Sr2Ag3In6 (P-62m) by DFT-r2SCAN => B0 50 GPa
Zn2Cd4Se2Te3S (P1, #1), +1% biaxial strain in the (100) plane by MACE-MPA-0 (machine-learned potential) => volume per atom 30 Å^3/atom
ML SnSe2 supported on Ti(0001) by r²SCAN+rVV10 (remark: the sheet didn't stay whole) => energy per unit area to separate the interface into unrelaxed slabs 6.88 J m⁻², sheet-to-surface distance 1.85 Å, contact work function 4.65 eV, ΔE_vac on adding the sheet 1.09 eV
CoCaP2O7 (P-1, #2) by r²SCAN+U (remark: without LO-TO splitting) => maximum zone-center phonon frequency (no LO-TO splitting) 1184 cm^-1
RuCoY2(311) surface (Fm-3m, #225) by DFT-r2SCAN => surface energy per unit area 1.5 J m⁻²
C10H10FNO3S (P-1, #2) by r²SCAN+rVV10 => energy above the convex hull 273 meV atom⁻¹, cohesive energy Ec 4.85 eV/atom, mass density 1.60 g/cm³
Ca2Ag3USe6 (C2/m) by r²SCAN+rVV10 => largest spin magnetic moment in an atom-centered sphere 1.42 μ_B
Sc2YCs3Te6 (C2/m, #12) by r²SCAN shifted to the HSE06 gap+SOC => long-wavelength limit of the optical refractive index n∞ 2.57, high-frequency dielectric constant 6.61, optical constant n at 589 nm 3.13, Δn(λ → ∞) 0.159, optical birefringence at 589 nm 0.507, absorption threshold for vertical transitions at α = 1 μm⁻¹ 2.06 eV
RuMgBiO6 (P-31c, #163), at 300 K by DFT-r2SCAN => lattice contribution to the thermal conductivity parallel to a 5.7 W/mK, lattice thermal conductivity along [010] 5.7 W/mK, lattice thermal conductivity along the c axis 2.6 W/mK
Tl2SrO2 (R-3m, #166) by PET-OMAD-S+D3(BJ) (machine-learned potential) => elastic constant C44 27.63 GPa, isotropic Poisson ratio (VRH) 0.297
CsAuC2 (P4/mmm) by DFT-r2SCAN => mh (∥ ab) 3.0 mₑ, effective hole mass along the crystallographic c axis 0.27 mₑ
SnLa2O5 (Pnma, #62) by DFT-r2SCAN => CBM effective mass 0.50 mₑ
Al8Mn4Eu (I4/mmm, #139) by DFT-r2SCAN => absorption cross section per particle volume (C_abs/V) for a small sphere immersed in water, 400 to 700 nm 15 μm²/μm³, absorption cross section per particle volume (C_abs/V) for a small sphere immersed in water, 700 to 1350 nm 5.5 μm²/μm³
GdBaCl5 (C2/c, #15) by DFT-r2SCAN => volume per atom 26 Å^3/atom
Ni3Fe3B2 (P2_1, #4) by DFT-r2SCAN => Fe 3d contribution to N(EF) in states per eV per Fe atom 0.65, Ni 3d contribution to N(EF) in states per eV per Ni atom 0.57, B 2p contribution to N(EF) in states per eV per B atom 0.21
Zn2Cu6Ge (P-1, #2) by DFT-r2SCAN => formation enthalpy 0.0 eV/atom